Calculated properties

When BaSbTeO<sub>6</sub> in P312 is calculated with r2SCAN, the Te 5s PDOS per atom integrated over occupied states is 1.3, the band center ε_5s − E<sub>F</sub> of occupied Te states is -10.30 eV, the Te 5p PDOS per atom integrated over occupied states is 1.5, the band center ε_5p − E<sub>F</sub> of occupied Te states is -7.32 eV, the O 2p PDOS per atom integrated over occupied states is 4.9 and the band center ε_2p − E<sub>F</sub> of occupied O states is -4.69 eV.
We ran r2SCAN on ZrTiCoIr in F-43m and found that its Zr 4d PDOS per atom integrated over occupied states is 3.2, its band center ε_4d − E<sub>F</sub> of occupied Zr states is -3.14 eV, its Ti 3d PDOS per atom integrated over occupied states is 2.8, its band center ε_3d − E<sub>F</sub> of occupied Ti states is -2.44 eV, its Co 3d PDOS per atom integrated over occupied states is 7.8 and its band center ε_3d − E<sub>F</sub> of occupied Co states is -2.64 eV.
We ran r2SCAN on CoIrSi in P4/nmm and found that its Co 3d PDOS per atom integrated over occupied states is 7.9, its band center ε_3d − E<sub>F</sub> of occupied Co states is -2.51 eV, its Ir 5d PDOS per atom integrated over occupied states is 8.1, its band center ε_5d − E<sub>F</sub> of occupied Ir states is -3.41 eV, its Si 3p PDOS per atom integrated over occupied states is 2.9 and its band center ε_3p − E<sub>F</sub> of occupied Si states is -5.05 eV.
When RaHf(BO<sub>3</sub>)<sub>2</sub> in R-3c is calculated with r2SCAN, the Hf 5d PDOS per atom integrated over occupied states is 1.7, the DOS-weighted average of E − E<sub>VBM</sub> over occupied Hf 5d states is -3.97 eV, the B 2p PDOS per atom integrated over occupied states is 1.0, the DOS-weighted average of E − E<sub>VBM</sub> over occupied B 2p states is -4.60 eV, the O 2p PDOS per atom integrated over occupied states is 5.0 and the DOS-weighted average of E − E<sub>VBM</sub> over occupied O 2p states is -2.92 eV.
We ran r2SCAN on Ba<sub>8</sub>Ti<sub>3</sub>Nb<sub>4</sub>O<sub>24</sub> in P3m1 and found that its O 2p PDOS per atom integrated over occupied states is 5.0 and its DOS-weighted average of E − E<sub>VBM</sub> over occupied O 2p states is -2.04 eV.
When La<sub>2</sub>CuAl in Imm2 is calculated with r2SCAN, the La 5d PDOS per atom integrated over occupied states is 2.4, the band center ε_5d − E<sub>F</sub> of occupied La states is -1.59 eV, the La 4f PDOS per atom integrated over occupied states is 0.2, the band center ε_4f − E<sub>F</sub> of occupied La states is -1.19 eV, the Cu 3d PDOS per atom integrated over occupied states is 9.7 and the band center ε_3d − E<sub>F</sub> of occupied Cu states is -3.17 eV.
When HfGa<sub>3</sub>Al<sub>2</sub> in Cmmm is calculated with r2SCAN, the Hf 5d PDOS per atom integrated over occupied states is 3.4, the band center ε_5d − E<sub>F</sub> of occupied Hf states is -2.79 eV, the Ga 4s PDOS per atom integrated over occupied states is 1.1, the band center ε_4s − E<sub>F</sub> of occupied Ga states is -6.56 eV, the Ga 4p PDOS per atom integrated over occupied states is 2.1 and the band center ε_4p − E<sub>F</sub> of occupied Ga states is -4.19 eV.
When Fr2KGdF6 in P-1 is calculated with r2SCAN, the F 2p PDOS per atom integrated over occupied states is 5.7 and the DOS-weighted average of E − E<sub>VBM</sub> over occupied F 2p states is -1.41 eV.
We ran r2SCAN+U on Ca2VO4 in P21/c and found that its V 3d PDOS per atom integrated over occupied states is 3.1, its DOS-weighted average of E − E<sub>VBM</sub> over occupied V 3d states is -4.30 eV, its O 2p PDOS per atom integrated over occupied states is 5.1 and its DOS-weighted average of E − E<sub>VBM</sub> over occupied O 2p states is -4.33 eV.
We ran r2SCAN+U on Ba<sub>2</sub>ScNpO<sub>6</sub> in Fm-3m and found that its Np 5f PDOS per atom integrated over occupied states is 3.6, its DOS-weighted average of E − E<sub>VBM</sub> over occupied Np 5f states is -1.94 eV, its O 2p PDOS per atom integrated over occupied states is 4.9 and its DOS-weighted average of E − E<sub>VBM</sub> over occupied O 2p states is -3.15 eV.
When monoclinic indium monoselenide is calculated with r2SCAN+rVV10, the In 5s PDOS per atom integrated over occupied states is 1.1, the DOS-weighted average of E − E<sub>VBM</sub> over occupied In 5s states is -5.20 eV, the In 5p PDOS per atom integrated over occupied states is 1.6, the Se 4p PDOS per atom integrated over occupied states is 4.5 and the DOS-weighted average of E − E<sub>VBM</sub> over occupied Se 4p states is -2.54 eV.
When K<sub>3</sub>Pr<sub>2</sub>YS<sub>6</sub> in C2/m is calculated with r2SCAN+rVV10, the K 3p PDOS per atom integrated over occupied states is 6.0, the DOS-weighted average of E − E<sub>VBM</sub> over occupied K 3p states is -12.59 eV, the Pr 5d PDOS per atom integrated over occupied states is 1.8, the Y 4d PDOS per atom integrated over occupied states is 1.7, the S 3p PDOS per atom integrated over occupied states is 4.9 and the DOS-weighted average of E − E<sub>VBM</sub> over occupied S 3p states is -1.26 eV.